Compound, Symmetry, Functional, Result
Pb3MgSe2Te2, R3m, GGA-PBEsol, unit cell volume (hexagonal axes) 693.1 Å³; number of atoms in the cell 24; volume per atom 28.88 Å³
MoW3ReS9Te, Cm, rVV10, unit cell volume 585.3 Å³; number of atoms in the cell 30